Computed values

trigonal CoCrTeO6 [P-31c] was studied in HSE, where its calculated band gap equals 0.92 eV. cubic cesium silver indium chloride was studied in r2SCAN+rVV10, where its electrons per atom (filled shells, In 5p) equals 1.4, its electrons per atom (filled shells, Cl 3p) equals 5.6 and its band centre from the valence band top (filled shells, Cl 3p) equals -2.25 eV. Within r2SCAN+rVV10 with HSE06 band edges, an oxygen dopant on a selenium site in tetragonal Ga2TeSe4 [I4/m] (remark: further charges may be stable) is found to have a transition level above valence band (+1/0) of 0.01 eV, a transition level below conduction band (+1/0) of 2.19 eV, a transition level above valence band (0/-2) of 2.00 eV and a transition level below conduction band (0/-2) of 0.20 eV. Within PET-OMat-S (machine-learned potential), Ga3BP3Sb [Amm2] is found to have a lowest optical phonon at the zone centre (negative if imaginary) of 68.74 cm⁻¹. Within r²SCAN, orthorhombic BaGa2 [Imma] is found to have a permittivity at 633 nm (ε1) of 7.5 and a permittivity at 633 nm (ε2) of 32. Within GGA-PBEsol, orthorhombic Sc2AgGa3 [Pmm2] (P = 4 GPa) (remark: without LO-TO splitting) is found to have a highest zone-center phonon of 266 cm-1. A silicon antisite on the oxygen site in a-O63.64La18.18Si18.18 (average over sites) was studied in HSE (remark: this method failed its lab check; a learned potential made the glass), where its transition level above valence band (-1/-2) equals 4.24 eV, its transition level below conduction band (-1/-2) equals 1.60 eV, its transition level above valence band (+2/0) equals 3.77 eV, its transition level below conduction band (+2/0) equals 2.07 eV, its transition level above valence band (0/-2) equals 4.53 eV and its transition level below conduction band (0/-2) equals 1.30 eV. trigonal La9Co2Sn3 [P-3m1] was studied in r²SCAN (remark: metallic, and in good metals electrons carry most of the heat), where its bulk over shear modulus equals 1.80, its longitudinal sound speed equals 3.30 km/s, its transverse sound speed equals 1.87 km/s, its mean sound speed equals 2.08 km/s, its Debye temperature equals 198 K and its minimum lattice thermal conductivity equals 0.40 W/(m K). Within r2SCAN+rVV10, a (100)-oriented monoclinic K2Mg(CO3)2·4H2O surface [P2_1/c] (terminated by H over O, from the bulk band edges) is found to have a surface electron affinity of 0.37 eV. Zn8Al [I4/mmm] was studied in r²SCAN, where its permittivity at 633 nm (ε1) equals -35 and its permittivity at 633 nm (ε2) equals 4.4. tetragonal CsK2IrO4 [I4/mmm] was studied in r2SCAN shifted to the HSE06 gap, where its refractive index at 589 nm (across c) equals 2.29 and its refractive index at 589 nm (along c) equals 1.73. monoclinic CsPt2B2 [C2/m] was studied in r²SCAN, where its interband ε2 (3 eV) equals 4.4 and its interband ε2 (5 eV) equals 5.2. Within PBE0, the magnesium–carbon complex (Mg(B)–C(B)) in h-boron nitride is found to have a binding energy (positive if they attract) (C_B(+1) + Mg_B(0) → C_B–Mg_B(+1)) of 1.02 eV and a binding energy (positive if they attract) (C_B(+1) + Mg_B(-1) → C_B–Mg_B(0)) of 1.83 eV. F on S's site in Ag4CdSi2S7 [Cc] (site 4a at 0.39 0.2 0.62) was studied in HSE, where its transition level above valence band (+1/-1) equals 1.94 eV and its transition level below conduction band (+1/-1) equals 0.44 eV. Within r2SCAN+rVV10, SnSb2Se5 [P1] is found to have a nearest neighbours (Sn–Se) of 2.54 Å and a nearest neighbours (Sb–Se) of 2.56 Å. orthorhombic LiTiO2 [Pmc2_1] was studied in r²SCAN, where its bulk modulus equals 134 GPa. orthorhombic Ta2FeCo [Amm2] was studied in r²SCAN, where its site moments (Fe) equals -0.59 μB and its site moments (Co) equals 0.67 μB. Within optPBE-vdW, Ti3S3Se2Te [P3m1] is found to have a density of states within about 0.2 eV of the Fermi level of 0.674 states/eV per atom. Within r²SCAN, tetragonal VW4Cr5 [P4/mmm] is found to have a volume of 13.5 Å³/atom. Within HSE, tetragonal ZrSnO4 [P-42_1m] ((2,2) superlattice) is found to have an electron effective mass of 0.63 m_e. a Mn3Al/a-Al2O3 stack was studied in r2SCAN with HSE06 band edges (remark: a learned potential made the glass; doubtful), where its hole barrier equals 4.467 eV. a (101)-oriented orthorhombic PrPd2Al surface [Pnma] was studied in r²SCAN (remark: on (101), S next to Pr, H to Pd and Pr), where its barrier to splitting adsorbed H2S in r2SCAN equals 0.08 eV and its transition-state energy for splitting H2S in r2SCAN equals -0.683 eV. tetragonal Sr2AgZn3Sn4 [P-4m2] was studied in r²SCAN, where its unscreened plasma energy of free electrons equals 4.27 eV, its least unscreened plasma energy over polarisations equals 2.46 eV, its lowest plasmon equals 12.23 eV, its sunlight absorbed by an opaque piece equals 42 %, its daylight through a 10 nm film equals 21 % and its width of hyperbolic range equals 0.03 eV. tetragonal Rh5Ir4Zn [P4/mmm] was studied in r²SCAN, where its states at the Fermi level equals 1.04 per eV per atom. NiPt2Se6 [C2/m] (at 300 K) was studied in r2SCAN+rVV10, where its median speed (heat carriers along the best direction) equals 2.1 km/s and its median lifetime (heat carriers along the best direction) equals 41 ps. Interstitial Ru in B-Ta2O5 [C2/c] was studied in DD-RSH-CAM (remark: further charges may be stable), where its emission width at 300 K (hole capture at charge +2) equals 0.67 eV. Within r2SCAN + spin-orbit coupling, orthorhombic Sc4CoRh3 [Pmmm] is found to have a magnetic anisotropy constant of 0.14 MJ/m³ and a magnetic anisotropy energy of 0.11 meV per magnetic atom. Sr2MgPuO6 [P21/c] was studied in r2SCAN shifted to the HSE06 gap + spin-orbit coupling, where its refractive index at 589 nm (along b) equals 1.98, its refractive index at 589 nm (at 12° from c) equals 1.98 and its refractive index at 589 nm (at 23° from a) equals 1.99. BaSrAg2P2 [P-3m1] was studied in r2SCAN + spin-orbit coupling, where its r2SCAN gap with the coupling equals 0.38 eV. a (310)-oriented monoclinic Pd4Cu3 surface [C2/m] was studied in r²SCAN, where its surface energy equals 1.66 J/m2. An antimony antisite on the calcium site in monoclinic Ca2Sb2S5 [P2_1/c] (4e position (0.11, 0.22, 0.31), grown under conditions most conducive to this defect) was studied in r2SCAN+rVV10 with HSE06 band edges, where its formation energy with Fermi level in mid gap equals 0.77 eV. Within Meep, on r2SCAN, rhombohedral MgZr2 [R-3m] is found to have a wire-grid extinction ratio at 365 nm of 28.7 dB and a wire-grid transmittance at 365 nm of 70 %.